DFT results

triclinic Al2MgTe3Se (P1), temp. 300 K; r²SCAN+rVV10; lattice thermal conductivity: 5.8 W/(m K); isotopically pure lattice thermal conductivity: 6.0 W/(m K); lattice thermal conductivity in 100 nm grains: 3.1 W/(m K); lattice thermal diffusivity: 4.6 mm²/s; isochoric heat capacity: 1.26 MJ/(m³ K); heat capacity weighted anharmonic linewidth percent of frequency: 0.70
monoclinic NaAlAsO4F (C2/c), temp. 300 K; r2SCAN meta-GGA; lattice thermal conductivity (a): 6.1 W/(m K); lattice thermal conductivity (b): 6.1 W/(m K); lattice thermal conductivity (c): 5.2 W/(m K)
monoclinic magnesium indium fluoride (MgInF5) (C2/c), temp. 300 K; r2SCAN meta-GGA; lattice thermal conductivity (a): 3.9 W/(m K); lattice thermal conductivity (b): 2.3 W/(m K); lattice thermal conductivity (c): 2.6 W/(m K)
orthorhombic BaSiN2 (Cmce), temp. 600 K; r2SCAN meta-GGA; lattice thermal conductivity: 4.1 W/(m K); isotopically pure lattice thermal conductivity: 4.2 W/(m K); lattice thermal conductivity in 100 nm grains: 3.4 W/(m K); lattice thermal diffusivity: 1.7 mm²/s; isochoric heat capacity: 2.42 MJ/(m³ K); heat capacity weighted anharmonic linewidth percent of frequency: 2.6
orthorhombic Co2TeO3F2 (Pnma), temp. 600 K; r²SCAN+U; lattice thermal conductivity: 2.3 W/(m K); isotopically pure lattice thermal conductivity: 2.3 W/(m K); lattice thermal conductivity in 100 nm grains: 2.0 W/(m K); lattice thermal diffusivity: 0.74 mm²/s; isochoric heat capacity: 3.10 MJ/(m³ K); heat capacity weighted anharmonic linewidth percent of frequency: 5.2
NiRhAsO6 (P-31c), at 300 K; r²SCAN+U; lattice thermal conductivity: 14 W/(m K); isotopically pure lattice thermal conductivity: 15 W/(m K); lattice thermal conductivity in 100 nm grains: 8.6 W/(m K); lattice thermal diffusivity: 4.9 mm²/s; isochoric heat capacity: 2.96 MJ/(m³ K); heat capacity weighted anharmonic linewidth percent of frequency: 1.3
triclinic ruthenium phosphide (RuP3) (P-1), temp. 300 K; r2SCAN meta-GGA; lattice thermal conductivity: 32 W/(m K); isotopically pure lattice thermal conductivity: 34 W/(m K); lattice thermal conductivity in 100 nm grains: 14 W/(m K); lattice thermal diffusivity: 15 mm²/s; isochoric heat capacity: 2.20 MJ/(m³ K); heat capacity weighted anharmonic linewidth percent of frequency: 0.24
Gd5V2O12 (C2), at 300 K; r²SCAN+U; lattice thermal conductivity: 6.6 W/(m K); isotopically pure lattice thermal conductivity: 6.6 W/(m K); lattice thermal conductivity in 100 nm grains: 3.9 W/(m K); lattice thermal diffusivity: 2.7 mm²/s; isochoric heat capacity: 2.46 MJ/(m³ K); heat capacity weighted anharmonic linewidth percent of frequency: 2.2
trigonal barium platinum vanadium oxide (BaPtV2O8) (P-3), temp. 600 K; r2SCAN meta-GGA; lattice thermal conductivity: 1.4 W/(m K); isotopically pure lattice thermal conductivity: 1.4 W/(m K); lattice thermal conductivity in 100 nm grains: 1.3 W/(m K); lattice thermal diffusivity: 0.55 mm²/s; isochoric heat capacity: 2.60 MJ/(m³ K); heat capacity weighted anharmonic linewidth percent of frequency: 5.8
Ba4Ga2Te2S5 (P4/mbm), at 600 K; r²SCAN+rVV10; lattice thermal conductivity: 0.99 W/(m K); isotopically pure lattice thermal conductivity: 1.0 W/(m K); lattice thermal conductivity in 100 nm grains: 0.80 W/(m K); lattice thermal diffusivity: 0.68 mm²/s; isochoric heat capacity: 1.45 MJ/(m³ K); heat capacity weighted anharmonic linewidth percent of frequency: 4.3
rhombohedral lithium tantalum niobium oxide (Li4TaNb3O12) (R3), temp. 300 K; r2SCAN meta-GGA; lattice thermal conductivity (a): 3.6 W/(m K); lattice thermal conductivity (b): 3.6 W/(m K); lattice thermal conductivity (c): 3.9 W/(m K)
monoclinic AlInCu2Se2S2 (C2), temp. 300 K; r2SCAN meta-GGA; lattice thermal conductivity: 5.1 W/(m K); isotopically pure lattice thermal conductivity: 5.2 W/(m K); lattice thermal conductivity in 100 nm grains: 2.2 W/(m K); lattice thermal diffusivity: 2.9 mm²/s; isochoric heat capacity: 1.78 MJ/(m³ K); heat capacity weighted anharmonic linewidth percent of frequency: 2.9
monoclinic GaSrBaGeN (P2_1/m), temp. 300 K; r²SCAN+rVV10; lattice thermal conductivity (a): 2.5 W/(m K); lattice thermal conductivity (b): 4.6 W/(m K); lattice thermal conductivity (c): 2.2 W/(m K)
tetragonal platinum aluminum chromium oxide (PtAlCrO6) (P4_2nm), temp. 300 K; r2SCAN meta-GGA (remark: metallic, and in good metals electrons carry most of the heat; the lattice part leaves out scattering by electrons, so may be too high); lattice thermal conductivity (a): 28 W/(m K); lattice thermal conductivity (b): 28 W/(m K); lattice thermal conductivity (c): 38 W/(m K)
SrVTeO6 (P312), at 600 K; r2SCAN meta-GGA; lattice thermal conductivity: 1.9 W/(m K); isotopically pure lattice thermal conductivity: 1.9 W/(m K); lattice thermal conductivity in 100 nm grains: 1.7 W/(m K); lattice thermal diffusivity: 0.69 mm²/s; isochoric heat capacity: 2.77 MJ/(m³ K); heat capacity weighted anharmonic linewidth percent of frequency: 7.6
Ba4CaSe5 (R-3m), at 300 K; r²SCAN+rVV10; lattice thermal conductivity: 3.8 W/(m K); isotopically pure lattice thermal conductivity: 3.8 W/(m K); lattice thermal conductivity in 100 nm grains: 2.8 W/(m K); lattice thermal diffusivity: 3.2 mm²/s; isochoric heat capacity: 1.19 MJ/(m³ K); heat capacity weighted anharmonic linewidth percent of frequency: 1.2
monoclinic SrMn3P4O14 (P2_1/c), temp. 600 K; r²SCAN+U; lattice thermal conductivity: 1.5 W/(m K); isotopically pure lattice thermal conductivity: 1.5 W/(m K); lattice thermal conductivity in 100 nm grains: 1.4 W/(m K); lattice thermal diffusivity: 0.52 mm²/s; isochoric heat capacity: 2.93 MJ/(m³ K); heat capacity weighted anharmonic linewidth percent of frequency: 4.8
tetragonal Ga2MgGeN4 (I-42m), temp. 300 K; r2SCAN meta-GGA; lattice thermal conductivity (a): 89 W/(m K); lattice thermal conductivity (b): 89 W/(m K); lattice thermal conductivity (c): 90 W/(m K)
Cs2SnAs2O6 (P-3m1), at 600 K; r2SCAN meta-GGA; lattice thermal conductivity: 1.3 W/(m K); isotopically pure lattice thermal conductivity: 1.3 W/(m K); lattice thermal conductivity in 100 nm grains: 1.2 W/(m K); lattice thermal diffusivity: 0.61 mm²/s; isochoric heat capacity: 2.12 MJ/(m³ K); heat capacity weighted anharmonic linewidth percent of frequency: 5.4
KMgH3 (Pm-3m), at 600 K; r2SCAN meta-GGA; lattice thermal conductivity: 5.4 W/(m K); isotopically pure lattice thermal conductivity: 5.6 W/(m K); lattice thermal conductivity in 100 nm grains: 4.3 W/(m K); lattice thermal diffusivity: 2.0 mm²/s; isochoric heat capacity: 2.65 MJ/(m³ K); heat capacity weighted anharmonic linewidth percent of frequency: 8.0
tetragonal HgCuAgSiSe4 (I-4), temp. 300 K; r2SCAN meta-GGA; lattice thermal conductivity: 0.63 W/(m K); isotopically pure lattice thermal conductivity: 0.64 W/(m K); lattice thermal conductivity in 100 nm grains: 0.51 W/(m K); lattice thermal diffusivity: 0.39 mm²/s; isochoric heat capacity: 1.62 MJ/(m³ K); heat capacity weighted anharmonic linewidth percent of frequency: 5.3
monoclinic Mg2TeO5 (C2/c), temp. 600 K; r2SCAN meta-GGA; lattice thermal conductivity (a): 4.6 W/(m K); lattice thermal conductivity (b): 4.3 W/(m K); lattice thermal conductivity (c): 6.5 W/(m K)
MgVO2 (Fd-3m), at 600 K; r²SCAN+U; lattice thermal conductivity: 14 W/(m K); isotopically pure lattice thermal conductivity: 14 W/(m K); lattice thermal conductivity in 100 nm grains: 8.4 W/(m K); lattice thermal diffusivity: 3.6 mm²/s; isochoric heat capacity: 3.98 MJ/(m³ K); heat capacity weighted anharmonic linewidth percent of frequency: 1.6
tetragonal cesium cadmium arsenide (CsCd4As3) (P4/mmm), temp. 300 K; r²SCAN+rVV10; lattice thermal conductivity (a): 1.4 W/(m K); lattice thermal conductivity (b): 1.4 W/(m K); lattice thermal conductivity (c): 0.54 W/(m K)